Simulation summary

Crystal; Symmetry; Method; Unit cell volume (Z = 1) [Å³]; Volume per atom [Å³]
NaSr4GdYAl(BO3)6; P1; r2SCAN; 377.3; 11.79